First-principles data

formula; space group; case; method; WGP extinction ratio at 365 nm [dB]; transmission of the wire grid at 365 nm [%]
Re2N; P6_3/mmc, No. 194; gap: HSE06, wavelength: 365, period: 100, width: 30, height: 150; Meep, on PBEsol; 58.4; 59
Cu2CdGeTe2Se2; C2, No. 5; -; Meep, on r2SCAN+rVV10 with the gap of HSE06; 17.6; 72